Computed values

formula; symmetry; case; theory; remark; result
K2CaPbF6; P2_1/c; -; DFT-r2SCAN; -; "electron occupation of the 2p subshell per fluorine atom 5.8; occupied F 2p band center relative to the valence band maximum -2.39 eV"
Sr2NiMoO6; Fm-3m; -; r2SCAN+U; has imaginary modes; "most negative phonon frequency -115 cm-1; max. phonon frequency 840 cm-1"
Mo3Se3S2Te; P1; cell parameters taken from Hf3Se3S2Te; r2SCAN+rVV10; -; lowest zone-center optical phonon frequency (negative if imaginary) 37.58 cm-1
CoPt2Ni3 (10-10) surface; P-3m1; slab thickness = 6.8 Å; DFT-r2SCAN; -; "mean nearest-neighbour (NN) spacing 2.475 Å; distance between the top and bottom atomic planes of the slab 6.116 Å; separation of the closest pair of atoms 2.395 Å"